{"compound": "As1 O1 Sc2", "space_group": "R-3m", "method": "r²SCAN", "energy above hull [meV/atom]": 291, "cohesive energy [eV/atom]": 5.57, "states at Fermi level [per eV per atom]": 0.44, "unenhanced Sommerfeld coefficient [mJ/(mol K²)]": 4.12, "density [g/cm³]": 4.87}
{"compound": "B1 C1 Ru2", "space_group": "P-6m2", "method": "PBEsol+DMFT", "electronic heat capacity coefficient γ [mJ/(mol K²)]": 4.772}
{"compound": "As1 Ca2 Ge3 Ni4", "space_group": "P4mm", "method": "r²SCAN", "energy above hull [meV/atom]": 13, "cohesive energy [eV/atom]": 4.34, "states at Fermi level [per eV per atom]": 0.59, "unenhanced Sommerfeld coefficient [mJ/(mol K²)]": 13.8, "density [g/cm³]": 6.18}
{"compound": "Y4CoCr3O12", "space_group": "P-1", "method": "r2SCAN+U", "vibrational entropy (50 K) [J/(mol K)]": 12, "vibrational entropy (100 K) [J/(mol K)]": 64, "vibrational entropy (200 K) [J/(mol K)]": 206, "vibrational entropy (298 K) [J/(mol K)]": 340, "vibrational entropy (600 K) [J/(mol K)]": 638, "vibrational entropy (1000 K) [J/(mol K)]": 882}
{"compound": "Hf6 P2 Ti1 Zr1", "space_group": "P4/mmm", "method": "PBEsol+DMFT", "electronic heat capacity coefficient γ [mJ/(mol K²)]": 37.26}
{"compound": "As38Sb23Te39 glass", "method": "r2SCAN+rVV10", "remark": "a learned potential made the glass", "vibrational entropy at 300 K [k_B per atom]": 5.53, "zero-point energy [meV/atom]": 21.0}
{"compound": "zinc titanium nitride (ZnTiN2)", "space_group": "Pna21", "system": "element: Zn", "method": "r2SCAN, harmonic, at constant volume", "harmonic heat capacity at 298 K by r2SCAN [J/(mol K)]": 73.2}
{"compound": "NaMn(SCN)3·3H2O", "space_group": "P-3", "method": "r2SCAN+rVV10", "vibrational entropy (50 K) [J/(mol K)]": 44, "vibrational entropy (100 K) [J/(mol K)]": 130, "vibrational entropy (200 K) [J/(mol K)]": 284, "vibrational entropy (298 K) [J/(mol K)]": 404, "vibrational entropy (600 K) [J/(mol K)]": 654, "vibrational entropy (1000 K) [J/(mol K)]": 862}